First-principles data

ordered Ta2W0.5Mo2.5 (P4/mmm, #123) by r2SCAN -> volume-specific absorption cross-section σ_abs/V of a small sphere in H₂O (400–700 nm) 12 μm²/μm³, volume-specific absorption cross-section σ_abs/V of a small sphere in H₂O (700–1350 nm) 4.2 μm²/μm³
TiFeSi (Amm2, #38) by r2SCAN -> volume-specific absorption cross-section σ_abs/V of a small sphere in H₂O (400–700 nm) 13 μm²/μm³, volume-specific absorption cross-section σ_abs/V of a small sphere in H₂O (700–1350 nm) 4.4 μm²/μm³
bcc vanadium by r2SCAN -> volume-specific absorption cross-section σ_abs/V of a small sphere in H₂O (400–700 nm) 10 μm²/μm³, volume-specific absorption cross-section σ_abs/V of a small sphere in H₂O (700–1350 nm) 6.9 μm²/μm³
TiMn4Al3 (P4/mmm, #123) by r2SCAN -> volume-specific absorption cross-section σ_abs/V of a small sphere in H₂O (400–700 nm) 16 μm²/μm³, volume-specific absorption cross-section σ_abs/V of a small sphere in H₂O (700–1350 nm) 6.7 μm²/μm³